Calculated properties

zircon-type bismuth vanadium tetraoxide was studied in DFT-PBEsol, where its volume of the unit cell equals 341.7 Å³ and its number of atoms in the cell equals 24.
BeCd2ZnSe4 (R3m, rhombohedral) was studied in SOGGA, where its volume of the unit cell (hexagonal axes) equals 565.0 Å³ and its number of formula units Z equals 3.
Within MACE-MPA-0 (machine-learned potential), indium monoantimonide is found to have a volume of the unit cell (Z = 4) of 289.0 Å³.
Within r2SCAN+U, Cu3Mo2O8(OH)2 (P-1, triclinic) is found to have a volume of the unit cell of 207.9 Å³ and a number of atoms in the cell of 17.
Within DFT-r2SCAN, Cs3RbK2BiAs (P3m1, trigonal) is found to have a volume of the unit cell of 385.6 Å³ and a number of formula units Z of 1.
Within DFT-r2SCAN, Ag6HgBr8 (Fm-3m, cubic) is found to have a volume of the unit cell of 1545 Å³ and a number of formula units Z of 4.
NbO(AsO4) (P4/n, tetragonal) was studied in DFT-r2SCAN, where its volume of the unit cell (Z = 2) equals 176.3 Å³.
Within DFT-r2SCAN, LuScSi (I4/mmm, tetragonal) is found to have a volume of the unit cell (Z = 4) of 259.9 Å³.
Within DFT-PBE, Na13Zn4As3 (P3m1, trigonal) is found to have a volume of the unit cell of 500.2 Å³, a number of formula units Z of 1 and a volume per atom of 25.01 Å³.
marcasite-type osmium diantimonide was studied in SevenNet-0 (machine-learned potential), where its volume of the unit cell equals 133.6 Å³, its number of formula units Z equals 2 and its volume per atom equals 22.26 Å³.
Zr4NiGa (I422, tetragonal) was studied in DFT-r2SCAN, where its volume of the unit cell (Z = 2) equals 231.5 Å³.
Within PET-MAD-S 1.6 (machine-learned potential), Hf4Pt2In5 (P2/m, monoclinic) is found to have a volume of the unit cell of 230.0 Å³ and a number of formula units Z of 1.